Computed values

CuTiHf in Cmmm, orthorhombic by HSE => E_f -0.1 eV per atom
Y5MgZn6 in Immm by r²SCAN => E_f -0.4 eV per atom
Y4CNO2 in I4/mmm, tetragonal by GGA-PBEsol => E_f -2.2 eV per atom
GdZn2 in Fd-3m, cubic by GGA-PBEsol (remark: not the ground state) => E_f -0.4 eV per atom
ZnCd3Te4 in P-43m, cubic by r2SCAN+rVV10 => E_f -0.5 eV per atom
La6GeSb2S3 in C2/m, monoclinic by r2SCAN+rVV10 => E_f -1.9 eV per atom
Y3RhPt2Zn2Sn in Amm2 by r²SCAN => E_f -1.0 eV per atom
Ca3MgCdAl in I4/mmm by r²SCAN => E_f -0.2 eV per atom
Pu2F5 in Ibam, orthorhombic by r2SCAN+U => E_f -4.0 eV per atom
CsRbK2Cd4As4 in C2/m by optB86b-vdW (remark: doubtful: it includes the strain energy of another functional's geometry) => E_f -0.4 eV per atom
CdCaSrBa2 in P4/mmm, tetragonal by r2SCAN+SOC => E_f 0.0 eV per atom
Ga3PtRu2 in P4/mmm, tetragonal by SevenNet-0 (machine-learned potential) => E_f -0.5 eV per atom
Ba2YO4 in I4/mmm by GGA-PBEsol => E_f -2.7 eV per atom
RuPu3Ca4N8 in R-3m, rhombohedral by r²SCAN => E_f -1.2 eV per atom
Sn3Cu2Ni2 in Amm2, orthorhombic by vdW-DF2 => E_f 0.1 eV per atom
Y2GeCl2 in P-3m1, trigonal, 2D sheet, 1 ML by r2SCAN+D3(BJ) => E_f -1.9 eV per atom